Computed values

With r²SCAN, we obtain for EuZn2Si2 (space group I4/mmm) a shear modulus of elasticity of 47 GPa.

Calculations on LiSe2Y (space group No. 166) with GGA-PBE yield a shear modulus of elasticity of 24 GPa and a tensile modulus of 61 GPa.

Calculations on H4Li7N (space group No. 139) with r²SCAN yield a shear modulus of elasticity of 31 GPa and a tensile modulus of 73 GPa.

Calculations on CuGaTi (space group No. 194) with r²SCAN yield a shear modulus of elasticity of 82 GPa and a tensile modulus of 206 GPa.

With r²SCAN, we obtain for Ca3In3IrPd2 (space group No. 189) (non-spin-polarized) a shear modulus of elasticity of 28 GPa and a tensile modulus of 74 GPa.

Calculations on Ba2CdP2 (space group No. 36) with r²SCAN yield a shear modulus of elasticity of 24 GPa and a tensile modulus of 61 GPa.

With r2SCAN+rVV10, we obtain for CrNbO6Sn2 (space group No. 146) a shear modulus of elasticity of 29 GPa and a tensile modulus of 69 GPa.

Calculations on ErMoB4 (space group Cmmm) with GGA-PBE yield a shear modulus of elasticity of 191 GPa and a tensile modulus of 444 GPa.

With r2SCAN+rVV10, we obtain for B2O6Rb2Ti (space group No. 166) (non-spin-polarized) a shear modulus of elasticity of 43.8 GPa and a tensile modulus of 113 GPa.

With r2SCAN+rVV10, we obtain for AlNaO6Pd2 (space group No. 162) a shear modulus of elasticity of 35 GPa and a tensile modulus of 91 GPa.

Calculations on Gd2LiNaO4 (space group No. 4) with r²SCAN yield a shear modulus of elasticity of 47 GPa and a tensile modulus of 122 GPa.

Calculations on Sr2ScTaO6 (space group P21/c) with r²SCAN yield a shear modulus of elasticity of 91.3 GPa and a tensile modulus of 231 GPa.

Calculations on Li2VBr2Cl2 (space group Cmmm) with r²SCAN yield a shear modulus of elasticity of 15 GPa and a tensile modulus of 37 GPa.

With r²SCAN, we obtain for BeLaSi (space group No. 109) a shear modulus of elasticity of 66 GPa and a tensile modulus of 156 GPa.

With r2SCAN+rVV10, we obtain for Cs3Sb2Br9 (space group P-3m1) a shear modulus of elasticity of 8.5 GPa and a tensile modulus of 22 GPa.

With GGA-PBE, we obtain for ordered MgIn2.5Ga0.5 (space group No. 123) a shear modulus of elasticity of 8 GPa and a tensile modulus of 23 GPa.

Calculations on CoCuH2O4 (space group No. 6) with r2SCAN+rVV10 yield a shear modulus of elasticity of 112 GPa and a tensile modulus of 278 GPa.

With r²SCAN, we obtain for Ti3BiN (space group Cmcm) a shear modulus of elasticity of 55 GPa and a tensile modulus of 143 GPa.

With GGA-PBE, we obtain for NaGaH4 (sodium gallium hydride) (space group No. 63) a shear modulus of elasticity of 7.3 GPa and a tensile modulus of 18 GPa.

With r²SCAN, we obtain for AlLi2Rh (space group No. 216) a shear modulus of elasticity of 39 GPa and a tensile modulus of 102 GPa.

With r2SCAN+rVV10, we obtain for tolbachite (copper(II) chloride) (space group No. 12) a shear modulus of elasticity of 12 GPa and a tensile modulus of 32 GPa.

With GGA-PBE, we obtain for Al3Pt5 (space group No. 65) a shear modulus of elasticity of 70.2 GPa and a tensile modulus of 189 GPa.

Calculations on Cd4HfO8Pb (space group No. 10) with r²SCAN yield a shear modulus of elasticity of 46 GPa and a tensile modulus of 125 GPa.

With r²SCAN, we obtain for BeEuSi (space group No. 194) a shear modulus of elasticity of 60 GPa and a tensile modulus of 138 GPa.